| Crystal | Symmetry | Method | Remark | Result |
|---|---|---|---|---|
| TlCuScF6 | C2 | HSE06 | - | largest sphere-integrated Cu moment magnitude 0.83 μ_B |
| trigonal Cs2LiVCl6 | P-3m1, no. 164 | HSE06 | - | largest sphere-integrated V moment magnitude 1.75 μ_B |
| double perovskite NaLa2IrO6 | - | HSE06 | - | largest sphere-integrated Ir moment magnitude 0.90 μ_B; largest sphere-integrated O moment magnitude 0.18 μ_B |
| BiCu3O4 | Pm-3n | HSE06 | - | largest sphere-integrated Cu moment magnitude 0.52 μ_B; largest sphere-integrated O moment magnitude 0.17 μ_B |
| orthorhombic Pb2FeO5 | Cmcm, no. 63 | HSE06 | - | largest sphere-integrated Fe moment magnitude 3.94 μ_B |
| orthorhombic PbLaFe2O6 | Imm2, no. 44 | HSE06 | - | largest sphere-integrated Fe moment magnitude 3.80 μ_B; largest sphere-integrated O moment magnitude 0.14 μ_B |
| monoclinic RbHgMnCl5 | C2/c, no. 15 | HSE06 | - | largest sphere-integrated Mn moment magnitude 4.33 μ_B |
| double perovskite LiNd2IrO6 | - | HSE06 | 4f moments left out | largest sphere-integrated Ir moment magnitude 0.89 μ_B; largest sphere-integrated O moment magnitude 0.18 μ_B |
| monoclinic TlCuAlF6 | C2, no. 5 | HSE06 | - | largest sphere-integrated Cu moment magnitude 0.83 μ_B |
| triclinic MgIn6WO12 | P-1, no. 2 | HSE06 | - | largest sphere-integrated W moment magnitude 0.92 μ_B |
| cubic Fr2CeCuCl6 | Fm-3m, no. 225 | HSE06 | - | largest sphere-integrated Ce moment magnitude 0.98 μ_B |
| trigonal Tl3SrMn2Cl9 | P-3m1, no. 164 | HSE06 | - | largest sphere-integrated Mn moment magnitude 4.43 μ_B |
| rhombohedral RbTl2UCl6 | R3, no. 146 | HSE06 | - | largest sphere-integrated U moment magnitude 2.72 μ_B |
| triclinic Cd2FeGeO4 | P1, no. 1 | HSE06 | - | largest sphere-integrated Fe moment magnitude 3.39 μ_B |
| monoclinic Ti2Se3 | C2/c, no. 15 | HSE06 | - | largest sphere-integrated Ti moment magnitude 0.80 μ_B |
| Bi25O38 | P1 | HSE06 | - | largest sphere-integrated O moment magnitude 0.28 μ_B |